formula & theory & remark & work of separation [J/m2] \\
\hline
trigonal Ti$_2$O(10$\bar{1}$0) on 2H-AgAlO$_2$(10$\bar{1}$0) & r²SCAN+rVV10 & this method failed a lab check: work of separation & 3.16 \\